First-principles data

Compound & Symmetry & Theory & Result \\
\hline
tetragonal Pd$_{5}$SnSi & P4/mmm, tetragonal & r2SCAN & nearest neighbours (Pd–Si) 2.44 Å; nearest neighbours (Pd–Sn) 2.81 Å \\
Tl3SrMn2Cl9 & P-3m1 & r2SCAN+U+rVV10 & nearest neighbours (Mn–Cl) 2.45 Å; nearest neighbours (Sr–Cl) 2.81 Å; nearest neighbours (Tl–Cl) 3.26 Å \\
Sc5Rh6In & Cmmm & r2SCAN & nearest neighbours (Sc–Rh) 2.75 Å; nearest neighbours (Rh–In) 2.80 Å \\
KTe3O6F & R-3 & r2SCAN & nearest neighbours (Te–O) 1.90 Å; nearest neighbours (Te–F) 2.46 Å; nearest neighbours (K–F) 2.67 Å \\
delta2-molybdenum mononitride & - & r2SCAN & nearest neighbours (Mo–N) 2.17 Å \\
rhombohedral ordered Ga$_{0.5}$Al$_{0.5}$Bi & R3m, rhombohedral & r2SCAN+rVV10 & nearest neighbours (Al–Bi) 2.74 Å; nearest neighbours (Ga–Bi) 2.74 Å \\
orthorhombic WCo$_{2}$B$_{4}$ & Immm, orthorhombic & r2SCAN & nearest neighbours (B–B) 1.78 Å; nearest neighbours (Co–B) 2.01 Å; nearest neighbours (W–B) 2.34 Å \\
H2BOF3·H2O & P21/c & r2SCAN+rVV10 & nearest neighbours (H–O) 0.97 Å; nearest neighbours (B–F) 1.38 Å \\